scandium bismuth oxide (Sc$_{2}$BiO) (No. 129)
functional: DFT-r2SCAN
enthalpy of formation: -1.63 eV per atom

VRu2Zn (Fm-3m)
functional: r2SCAN+SOC
density of electronic states g(E) within roughly 0.2 eV on either side of the Fermi level: 0.843 states/eV per atom

Cu2HgSnTe4 (I-42m), Cu-on-Sn antisite (Cu_Sn), under the most favorable growth conditions for the defect
functional: r2SCAN+rVV10 with HSE06 band edges
remark: further charges may be stable
ΔH$_{f}$ (E$_{F}$ = E$_{VBM}$ + E$_{g}$/2): 1.25 eV

kesterite Ag$_{2}$ZnSiSe$_{4}$
functional: r2SCAN+D3(BJ)-ATM
mean electronic dielectric constant ε$_{∞}$: 7.067
n$_{avg}$ (long-wavelength limit, mean over directions): 2.658

Ba$_{2}$Rh$_{2}$Sn$_{3}$ intermetallic (No. 12)
functional: DFT-r2SCAN
ω$_{p}$: 3.34 eV
r.m.s. Fermi speed: 5.20 ×10⁵ m/s
ρλ: 24.5 ×10⁻¹⁶ Ω m²
minimum plasma frequency: 2.86 eV
maximum Drude plasma frequency: 4.08 eV
product of resistivity and electron mean free path along the most favourable axis: 17.2 ×10⁻¹⁶ Ω m²

barium gallium niobium oxide (Ba$_{2}$GaNbO$_{6}$) (No. 225)
functional: MACE-MPA-0+D3(BJ) (machine-learned potential)
enthalpy of formation: -2.84 eV per atom

nickel rhodium telluride (NiRhTe$_{4}$) (No. 12)
functional: r2SCAN+rVV10
R at λ = 450 nm: 57 %
R at λ = 550 nm: 58 %
R at λ = 633 nm: 60 %
R at λ = 650 nm: 61 %

strontium palladium copper antimonide (SrPdCuSb$_{2}$) (No. 119)
functional: DFT-r2SCAN
free-carrier plasma energy without interband screening: 4.23 eV
lowest principal unscreened plasma frequency: 4.06 eV
ħω of the lowest plasmon: 13.18 eV
quasi-static Q$_{LSPR}$ (−ε$_{1}$/ε$_{2}$) at 633 nm: 0.05
solar absorptance α$_{s}$ (opaque): 50 %

Ba3Ir4In4 (I-43m)
functional: DFT-r2SCAN
elastic constant C$_{11}$: 119 GPa
elastic constant C$_{12}$: 64.1 GPa
elastic constant C$_{44}$: 39.5 GPa

HfRhZn$_{3}$ intermetallic (No. 11)
functional: DFT-r2SCAN
density of electronic states at ε$_{F}$: 0.24 per eV per atom

anti-Ruddlesden–Popper Ca$_{4}$Bi$_{2}$O
functional: DD-RSH-CAM with spin-orbit coupling
calculated band gap: 1.04 eV

manganese iron silicide (Mn$_{3}$Fe$_{3}$Si$_{2}$) (No. 160)
functional: DFT-r2SCAN
remark: the magnetic order is undecided
total magnetic moment per atom: 0.00 μB per atom

Y2ScZn (P4mm), neutral Sc vacancy, 32-atom cell, from the pure elements
functional: PET-MAD-S 1.6 (machine-learned potential)
E$_{f}$: 1.92 eV

CrP$_{4}$O$_{12}$ (No. 4)
functional: r2SCAN+U shifted to the HSE06 gap
zero-frequency electronic refractive index: 1.86
ion-clamped dielectric constant: 3.47
double refraction at long wavelengths: 0.477
birefringence at a wavelength of 589 nm: 1.226
direct absorption edge (α = 1 μm⁻¹): 1.72 eV

Zr2AgAuZn4 (Amm2)
functional: DFT-HSE06
density of electronic states g(E) within roughly 0.2 eV on either side of the Fermi level: 0.390 states/eV per atom

melt-quenched amorphous In$_{24.9}$Zn$_{11.4}$Ga$_{5.9}$O$_{57.7}$
functional: r2SCAN+rVV10
remark: a learned potential made the glass
specific heat capacity in the harmonic approximation at 500 K: 0.460 kJ/(kg K)
specific heat capacity in the harmonic approximation at 600 K: 0.473 kJ/(kg K)

strontium platinum silicide (SrPtSi$_{3}$) (No. 107)
functional: DFT (LDA)
remark: doubtful: it includes the strain energy of another functional's geometry
enthalpy of formation: -0.74 eV per atom

calcium palladium copper phosphide (CaPdCuP$_{2}$) (No. 119)
functional: DFT-r2SCAN
imaginary dielectric function ε$_{2}$ (interband only) at 0.5 eV: 7.3
imaginary dielectric function ε$_{2}$ (interband only) at 0.75 eV: 8.4
imaginary dielectric function ε$_{2}$ (interband only) at 1 eV: 5.2
imaginary dielectric function ε$_{2}$ (interband only) at 1.25 eV: 5.4
imaginary dielectric function ε$_{2}$ (interband only) at 1.5 eV: 10
imaginary dielectric function ε$_{2}$ (interband only) at 2 eV: 16

NaYP2O7 (No. 4), Zn_Na defect, 1 out of 4
functional: mTASK
net magnetic moment of the simulation cell (spin only): 1 μ_B
largest atomic spin magnetic moment: 0.502 μ_B

cesium calcium plutonium chloride (Cs$_{4}$Ca$_{3}$PuCl$_{12}$) (No. 229)
functional: r2SCAN+U
magnitude of the Pu spin magnetic moment with spin-orbit coupling: 5.27 μ_B
net spin moment with SOC: 5.86 μB per formula unit

YFe4Cu3O12 (Im-3), spins parallel
functional: DFT-HSE06
largest atomic spin magnetic moment: 1.057 μ_B

Sr$_{2}$TeS (No. 166)
functional: r2SCAN+rVV10
energy above the convex hull: 42 meV per atom
energy of cohesion: 4.59 eV per atom
ρ: 4.37 g/cm³
formation energy per atom including spin-orbit coupling: -2.218 eV per atom

YPb$_{3}$ intermetallic (No. 139)
functional: DFT-r2SCAN
ρ: 10.17 g/cm³
energy of cohesion: 3.48 eV per atom
density of states at the Fermi level: 0.604 per eV per atom

Li$_{3}$Mg$_{5}$GeSb$_{3}$ (No. 160)
functional: r2SCAN with spin–orbit coupling
spin-orbit-induced spin splitting in the valence band: 0.00 meV
spin splitting of the conduction band: 0.00 meV

SrZnSn(PO$_{4}$)$_{2}$ (No. 2)
functional: DFT-r2SCAN
⟨q$_{Bader}$⟩(Sr): 1.72 e
⟨q$_{Bader}$⟩(Zn): 1.38 e
⟨q$_{Bader}$⟩(Sn): 1.48 e
⟨q$_{Bader}$⟩(P): 3.87 e
⟨q$_{Bader}$⟩(O): -1.54 e

Hf$_{2}$GeSeS$_{4}$ (No. 160), start: r²SCAN
functional: G0W0@r2SCAN
lowest direct E$_{g}$^QP (G0W0 from r2SCAN): 2.18 eV
G₀W₀/r²SCAN gap difference E$_{g}$(direct) − E$_{g}$(fundamental): 0.68 eV

Sr$_{2}$Bi$_{2}$O$_{2}$Se$_{3}$ (No. 12), europium dopant on a bismuth site ($\mathrm{Eu_{Bi}}$)
functional: r2SCAN with HSE06 band edges
E$_{ZPL}$ (electron capture, initial charge 0): 0.91 eV
d$_{FC}$ (electron capture, initial charge state 0): 0.28 eV
average vibrational quantum for electron capture by a centre of charge 0: 41 meV
lower bound on the HR factor for electron capture at charge 0: 6.8
classical electron capture barrier ΔE$_{b}$ (initial charge 0): 0.36 eV
E$_{em}$ (radiative e⁻ capture, initial charge 0): 0.63 eV

RbSrTiBr6 (Cc)
functional: r2SCAN+U+rVV10
magnetisation μ$_{0M}$: 0.041 T

ScRuIn intermetallic (No. 63)
functional: DFT-r2SCAN
ω$_{p}$: 1.82 eV
r.m.s. Fermi speed: 3.45 ×10⁵ m/s
ρλ: 60.8 ×10⁻¹⁶ Ω m²
minimum plasma frequency: 1.58 eV
maximum Drude plasma frequency: 2.02 eV
product of resistivity and electron mean free path along the most favourable axis: 55.7 ×10⁻¹⁶ Ω m²

SrZnPF (No. 129), vacant zinc site ($\mathrm{Va_{Zn}}$)
functional: DD-RSH-CAM
(+2/0) charge transition level above the VBM: 0.34 eV
(+2/0) charge transition level below the CBM: 1.91 eV
(0/-2) charge transition level above the VBM: 0.53 eV
(0/-2) charge transition level below the CBM: 1.72 eV

CaTa4N6 (Cmcm)
functional: DFT-r2SCAN
ratio of absorption cross-section to particle volume for a small sphere suspended in water at wavelengths of 400 to 700 nm: 20 μm²/μm³
ratio of absorption cross-section to particle volume for a small sphere suspended in water at wavelengths of 700 to 1350 nm: 4.0 μm²/μm³

bismuth indium molybdenum oxide (Bi$_{3}$InMo$_{2}$O$_{12}$) (No. 15), vacant indium site ($\mathrm{Va_{In}}$)
functional: r2SCAN with HSE06 band edges
remark: further charges may be stable
number of unpaired spins in charge state +2: 1
number of unpaired spins in charge state +1: 2
number of unpaired spins in charge state -3: 0.00